Compound; Symmetry; Method; Result
Cu1 Ni4 Zn2; Immm; r²SCAN; "volume of the conventional unit cell 161.4 Å³; number of atoms in the cell 14; volume per atom 11.53 Å³"
C5H4N2S2; P21/m; r²SCAN+D3(BJ)-ATM; "unit-cell volume 310.8 Å³; number of formula units Z 2"
Sc2CoSn; P4/mmm; LDA; "volume of the unit cell 70.41 Å³; number of formula units Z 1"
Hg1 Pb3 Te6 Zn2; C2/m; HSEsol; volume of the unit cell (Z = 2) 683.8 Å³
Ag1 F6 In1 K2; Fm-3m; PBEsol; "unit cell volume 690.7 Å³; number of formula units Z 4; volume per atom 17.27 Å³"
Co2 N1 Zn2; P4/mmm; r²SCAN+rVV10; "unit cell volume (Z = 1) 54.61 Å³; volume per atom 10.92 Å³"
Ca3 O4 Y1; R-3m; r²SCAN; "conventional cell volume (hexagonal axes) 329.5 Å³; number of formula units Z 3"
Mg1 N2 Ti3; P63/mmc; PBEsol; "volume of the conventional unit cell 152.2 Å³; number of formula units Z 2"
Ca2 Se5 Tb2; P-3m1; r²SCAN+rVV10; conventional cell volume (Z = 1) 245.3 Å³
S6 Sn1 Sr5; C2/m; PBEsol; unit cell volume (Z = 2) 632.3 Å³
Ag1 Rb1 S4 Y2; Cmcm; r²SCAN+rVV10; unit cell volume (Z = 4) 776.6 Å³
Ba1 O6 Sn1 Sr1 Zr1; P4/nmm; rigid-ion Morse (force field); "conventional cell volume 283.0 Å³; number of formula units Z 2; volume per atom 14.15 Å³"